At the DFT (r2SCAN) level, monoclinic Ba2Cu4Zn5 in C2/m, monoclinic shows an interband ε2 (0.5 eV) of 85, an interband ε2 (0.75 eV) of 64, an interband ε2 (1 eV) of 53, an interband ε2 (1.25 eV) of 34, an interband ε2 (1.5 eV) of 26 and an interband ε2 (2 eV) of 13.
According to DFT (r2SCAN), orthorhombic BaCaZn2 in Amm2, orthorhombic has an interband ε2 (0.5 eV) of 68, an interband ε2 (0.75 eV) of 40, an interband ε2 (1 eV) of 29, an interband ε2 (1.25 eV) of 22, an interband ε2 (1.5 eV) of 17 and an interband ε2 (2 eV) of 8.7.
At the DFT (r2SCAN) level, LaPt4Sn2 in I4/mcm shows an interband ε2 (3 eV) of 15 and an interband ε2 (5 eV) of 10.
According to DFT (r2SCAN), LuNi2Si2 in I4/mmm has an interband ε2 (3 eV) of 10 and an interband ε2 (5 eV) of 7.7.
At the DFT (r2SCAN) level, orthorhombic LaPt3B in Imma, orthorhombic shows an interband ε2 (3 eV) of 14 and an interband ε2 (5 eV) of 7.9.
According to DFT (r2SCAN), Sr3Au3Zn8 in Immm has an interband ε2 (3 eV) of 8.3 and an interband ε2 (5 eV) of 4.2.
At the DFT (r2SCAN) level, orthorhombic Y3Rh2Si3 in Cmcm, orthorhombic shows an interband ε2 (3 eV) of 12 and an interband ε2 (5 eV) of 7.9.
According to DFT (r2SCAN), Ba2Zn4InGa3 in P-4m2 has an interband ε2 (3 eV) of 15 and an interband ε2 (5 eV) of 4.9.